- HfNi₉Si₂ (P4/mmm, no. 123): r2SCAN interband ε_2 averaged over 800–2500 nm 46
- BaAg₆Au₆ (Immm, no. 71): r2SCAN interband ε_2 averaged over 800–2500 nm 44
- CrMnNi₂ (I4/mmm, no. 139): r2SCAN interband ε_2 averaged over 800–2500 nm 32
- MoRh₅Pt₆ (Immm, no. 71): r2SCAN interband ε_2 averaged over 800–2500 nm 101
- CrRu₃Ga₂ (P4/mmm, no. 123): r2SCAN interband ε_2 averaged over 800–2500 nm 32
- Ca₃Ag₂Sn₃ (Cmcm, no. 63): r2SCAN interband ε_2 averaged over 800–2500 nm 18
- Sc₆SnSe₅ (C2/m, no. 12): r2SCAN interband ε_2 averaged over 800–2500 nm 5.8
- Y₂HfZrP₄ (P2/m, no. 10): r2SCAN interband ε_2 averaged over 800–2500 nm 6.7
- Ti2Ni2Cu (P4/mbm): r2SCAN interband ε_2 averaged over 800–2500 nm 37
- Sr₂Ag₂Sn₃ (Cmcm, no. 63): r2SCAN interband ε_2 averaged over 800–2500 nm 14
- NbNi₂Pd (Pmmn, no. 59): r2SCAN interband ε_2 averaged over 800–2500 nm 35
- Ti₂V₃C₄ (C2/m, no. 12): r2SCAN interband ε_2 averaged over 800–2500 nm 37